Computed values

## CrRhBr6 [C2]
r2SCAN+U+rVV10 results
specific heat capacity at constant volume cV (T = 298 K): 0.298 kJ/(kg K)

## Mg3SeS2 [Cc]
DFT (r2SCAN) results
specific heat capacity at constant volume cV (T = 298 K): 0.616 kJ/(kg K)

## stranskiite (CuZn2(AsO4)2)
DFT (r2SCAN) results
specific heat capacity at constant volume cV (T = 298 K): 0.506 kJ/(kg K)

## Gd2S3-type Sc2O3 [Pnma]
DFT (r2SCAN) results
specific heat capacity at constant volume cV (T = 298 K): 0.688 kJ/(kg K)

## Ti(TeO3)2 [P21/c]
DFT (r2SCAN) results
specific heat capacity at constant volume cV (T = 298 K): 0.430 kJ/(kg K)

## Ga(SO4)F [P-1]
DFT (r2SCAN) results
specific heat capacity at constant volume cV (T = 298 K): 0.621 kJ/(kg K)

## C4H10Hg2O6P2 [P21/c]
r2SCAN+rVV10 results
specific heat capacity at constant volume cV (T = 298 K): 0.434 kJ/(kg K)

## beta-Sn2P2O7 [P-1]
DFT (r2SCAN) results
specific heat capacity at constant volume cV (T = 298 K): 0.455 kJ/(kg K)

## CsNdS2 [P63/mmc]
r2SCAN+rVV10 results
specific heat capacity at constant volume cV (T = 298 K): 0.278 kJ/(kg K)

## BaPb2BrF5 [P4/nmm]
DFT (r2SCAN) results
specific heat capacity at constant volume cV (T = 298 K): 0.288 kJ/(kg K)

## BaSbO2Cl [Cmcm]
DFT (r2SCAN) results
specific heat capacity at constant volume cV (T = 298 K): 0.332 kJ/(kg K)

## monoclinic Cu2SiS3
DFT (r2SCAN) results
specific heat capacity at constant volume cV (T = 298 K): 0.518 kJ/(kg K)

## CsHg2Br5 [P21/m]
r2SCAN+rVV10 results
specific heat capacity at constant volume cV (T = 298 K): 0.210 kJ/(kg K)

## Sr2MgBi2 [Cmc21]
r2SCAN+rVV10 results
specific heat capacity at constant volume cV (T = 298 K): 0.196 kJ/(kg K)

## BaLaCuTe3 [P21/m]
r2SCAN+rVV10 results
specific heat capacity at constant volume cV (T = 298 K): 0.203 kJ/(kg K)

## Li2FeSiO4 [P21/c]
r2SCAN+U results
specific heat capacity at constant volume cV (T = 298 K): 0.841 kJ/(kg K)

## C4H4O4 [Pc]
r2SCAN+rVV10 results
specific heat capacity at constant volume cV (T = 298 K): 1.05 kJ/(kg K)